Calculated properties

Pt$_2$Au$_2$IrO$_5$ (platinum gold iridium oxide) (space group Pmn2$_1$) was studied in r2SCAN, where its calculated density equals 13.97 g/cm^3, its formation energy ΔE$_{cp}$ relative to the most competing phases equals 79 meV atom⁻¹, its crystal binding energy relative to isolated atoms equals 4.45 eV atom⁻¹ and its D(E$_F$) equals 0.34 per eV per atom.